First-principles data

r2SCAN + spin-orbit coupling run on VNiTe (P-3m1, trigonal) finished: magnetic anisotropy constant = 0.14 MJ/m³, magnetic anisotropy energy = 0.048 meV per magnetic atom
r2SCAN + spin-orbit coupling run on fluckite CaMn(HAsO4)2·2H2O finished: magnetic anisotropy constant = 0.016 MJ/m³, magnetic anisotropy energy = 0.021 meV per magnetic atom
r2SCAN + spin-orbit coupling run on Ti3RuTe6 (R-3) finished: magnetic anisotropy constant = -0.42 MJ/m³, magnetic anisotropy energy = -0.21 meV per magnetic atom, spin magnetisation = 0.09 T
r2SCAN + spin-orbit coupling run on Rh2CoFe (P4/mmm, tetragonal) finished: magnetic anisotropy constant = 0.67 MJ/m³, magnetic anisotropy energy = 0.11 meV per magnetic atom, magnetic anisotropy field = 1.0 T, magnetic hardness parameter = 0.55, bound on the energy product = 560 kJ/m³, spin magnetisation = 1.68 T
r2SCAN + spin-orbit coupling run on FeNi2Au (Pmmm) finished: magnetic anisotropy constant = 0.70 MJ/m³, magnetic anisotropy energy = 0.074 meV per magnetic atom, magnetic anisotropy field = 1.7 T, magnetic hardness parameter = 0.91, bound on the energy product = 212 kJ/m³, spin magnetisation = 1.03 T
r2SCAN + spin-orbit coupling run on ordered VGa0.25Al0.75 (C2/m, monoclinic) finished: magnetic anisotropy constant = 0.27 MJ/m³, magnetic anisotropy energy = 0.049 meV per magnetic atom
r2SCAN + spin-orbit coupling run on TiMnPt2 (P4/mmm) finished: magnetic anisotropy constant = 2.76 MJ/m³, magnetic anisotropy energy = 1.0 meV per magnetic atom, magnetic anisotropy field = 12 T, magnetic hardness parameter = 3.28, bound on the energy product = 64 kJ/m³, spin magnetisation = 0.57 T
r2SCAN + spin-orbit coupling run on Fe5Al2 (R-3m) finished: magnetic anisotropy constant = 1.15 MJ/m³, magnetic anisotropy energy = 0.12 meV per magnetic atom, magnetic anisotropy field = 1.7 T, magnetic hardness parameter = 0.73, bound on the energy product = 546 kJ/m³, spin magnetisation = 1.66 T
r2SCAN + spin-orbit coupling run on CoW2 (I4/mcm, tetragonal) finished: magnetic anisotropy constant = 1.39 MJ/m³, magnetic anisotropy energy = 0.36 meV per magnetic atom
r2SCAN + spin-orbit coupling run on HfCrN (P4/nmm, tetragonal) finished: magnetic anisotropy constant = 0.83 MJ/m³, magnetic anisotropy energy = 0.19 meV per magnetic atom
r2SCAN + spin-orbit coupling run on Fe5Ge3 (C2/c, monoclinic) finished: magnetic anisotropy constant = 0.21 MJ/m³, magnetic anisotropy energy = 0.027 meV per magnetic atom, magnetic anisotropy field = 0.38 T, magnetic hardness parameter = 0.37, bound on the energy product = 298 kJ/m³, spin magnetisation = 1.37 T [expt.: Fe5Ge3 (B8_2, P63/mmc): saturation moment per atom 1 μB (0 K); Fe5Ge3 (hexagonal, P63/mmc): magnetic anisotropy constant -0.5 MJ/m³ (298 K, K1)]
r2SCAN + spin-orbit coupling run on Co2MnW (P4/mmm, tetragonal) finished: magnetic anisotropy constant = 5.53 MJ/m³, magnetic anisotropy energy = 0.59 meV per magnetic atom, magnetic anisotropy field = 9.1 T, magnetic hardness parameter = 1.72, bound on the energy product = 466 kJ/m³, spin magnetisation = 1.53 T
r2SCAN + spin-orbit coupling run on Ga2CuRh4Cr (P4/mmm, tetragonal) finished: magnetic anisotropy constant = 0.41 MJ/m³, magnetic anisotropy energy = 0.27 meV per magnetic atom
r2SCAN + spin-orbit coupling run on C4H6MnO5 (Pna21, orthorhombic) finished: magnetic anisotropy constant = 0.010 MJ/m³, magnetic anisotropy energy = 0.0099 meV per magnetic atom
r2SCAN + spin-orbit coupling run on V2AuAgS4 (P-3m1, trigonal) finished: magnetic anisotropy constant = 0.029 MJ/m³, magnetic anisotropy energy = 0.013 meV per magnetic atom
r2SCAN + spin-orbit coupling run on Al2Fe3 (Fdd2, orthorhombic) finished: magnetic anisotropy constant = 0.49 MJ/m³, magnetic anisotropy energy = 0.065 meV per magnetic atom, magnetic anisotropy field = 0.93 T, magnetic hardness parameter = 0.59, bound on the energy product = 355 kJ/m³, spin magnetisation = 1.34 T